Simulation summary

crystal  space group  theory  result
Ga$_{4}$PtNi  P4/mmm  r2SCAN meta-GGA  formation energy relative to the convex hull 28 meV atom⁻¹; cohesive energy of the solid 4.09 eV atom⁻¹; density of states at the Fermi energy 0.37 per eV per atom; band-structure Sommerfeld coefficient γ$_{band}$ 5.22 mJ/(mol K²); density ρ 9.15 g/cc; spin-orbit-corrected formation energy per atom -0.464 eV atom⁻¹
Y3RuAl3Si2  P-62m  r2SCAN meta-GGA  formation energy relative to the convex hull 0.0 meV atom⁻¹; cohesive energy of the solid 5.12 eV atom⁻¹; density of states at the Fermi energy 0.31 per eV per atom; band-structure Sommerfeld coefficient γ$_{band}$ 6.48 mJ/(mol K²); density ρ 4.80 g/cc
Sc$_{6}$CaSe$_{8}$  Fm-3m  r2SCAN meta-GGA  formation energy relative to the convex hull 56 meV atom⁻¹; cohesive energy of the solid 5.02 eV atom⁻¹; density of states at the Fermi energy 0.38 per eV per atom; band-structure Sommerfeld coefficient γ$_{band}$ 13.7 mJ/(mol K²); density ρ 4.77 g/cc
Ga$_{2}$Ru$_{4}$FeSc  P4/mmm  r2SCAN meta-GGA  formation energy relative to the convex hull 0.0 meV atom⁻¹; cohesive energy of the solid 5.33 eV atom⁻¹; density of states at the Fermi energy 0.75 per eV per atom; band-structure Sommerfeld coefficient γ$_{band}$ 14.24 mJ/(mol K²); density ρ 9.59 g/cc
Ag5Co3F12  P-62m  r2SCAN+U  formation energy relative to the convex hull 11 meV atom⁻¹; density of states at the Fermi energy 0.60 per eV per atom; band-structure Sommerfeld coefficient γ$_{band}$ 28.2 mJ/(mol K²); density ρ 5.87 g/cc
V6GaSi  Amm2  r2SCAN meta-GGA  formation energy relative to the convex hull 49 meV atom⁻¹; cohesive energy of the solid 4.79 eV atom⁻¹; density of states at the Fermi energy 0.49 per eV per atom; band-structure Sommerfeld coefficient γ$_{band}$ 9.28 mJ/(mol K²); density ρ 6.33 g/cc
ZnNb$_{3}$C  Cmcm  r2SCAN meta-GGA  formation energy relative to the convex hull 31 meV atom⁻¹; cohesive energy of the solid 6.08 eV atom⁻¹; density of states at the Fermi energy 0.59 per eV per atom; band-structure Sommerfeld coefficient γ$_{band}$ 6.90 mJ/(mol K²); density ρ 7.98 g/cc
AuRh$_{2}$La$_{2}$  P4/mbm  r2SCAN meta-GGA  formation energy relative to the convex hull 27 meV atom⁻¹; cohesive energy of the solid 5.21 eV atom⁻¹; density of states at the Fermi energy 0.62 per eV per atom; band-structure Sommerfeld coefficient γ$_{band}$ 7.30 mJ/(mol K²); density ρ 10.15 g/cc; spin-orbit-corrected formation energy per atom -0.785 eV atom⁻¹